Simulation summary

Hg2WO4 in P2/c
functional: r²SCAN
unit cell volume: 271.9 Å³
number of atoms in the cell: 14

RbCN in Pmmn
functional: MACE-MPA-0 (machine-learned potential)
unit cell volume: 156.6 Å³
number of formula units Z: 2
volume per atom: 26.10 Å³